Simulation summary

Formula, Space group, Method, Result
4H-SrMnO3, P63/mmc, r²SCAN+U, cell volume (20 atoms) 233.4 Å³
Sr7RhRu8F48, P1, r²SCANh, unit cell volume 849.3 Å³; number of atoms in the cell 64
In3GaSb4, P3m1, DFT-PBEsol, cell volume 264.9 Å³; number of formula units Z 1
LaMg2Pd, Cmcm, DFT-r2SCAN, unit cell volume (16 atoms) 379.4 Å³
Sr4HgCdGe2, R-3m, DFT-PBE, conventional cell volume (hexagonal axes) 751.5 Å³; number of formula units Z 3; volume per atom 31.31 Å³
Ga2As2Te5, C2/m, r²SCAN+rVV10, conventional cell volume (Z = 2) 508.9 Å³
AuSnSb, P3m1, SevenNet-l3i5 (machine-learned potential), conventional cell volume 77.75 Å³; number of atoms in the cell 3
Mn2GeTaSe6, P3m1, r²SCAN+rVV10, unit-cell volume (Z = 4) 846.8 Å³